First-principles data

With DFT-PBE, we obtain for zinc-blende ScN [F-43m] a unit cell volume of 117.3 Å³ and a number of atoms in the cell of 8.
With SevenNet-l3i5 (machine-learned potential), we obtain for Ca2MgAsN [P4/mmm] a volume of the conventional unit cell (Z = 1) of 96.87 Å³ and a volume per atom of 19.37 Å³.
With DFT (r2SCAN), we obtain for orthorhombic MnGe₄Te₅ [No. 31] a unit cell volume of 582.6 Å³ and a number of formula units Z of 2.
With SevenNet-l3i5 (machine-learned potential), we obtain for orthorhombic NbMo₃ [No. 65] a unit-cell volume (Z = 2) of 131.2 Å³.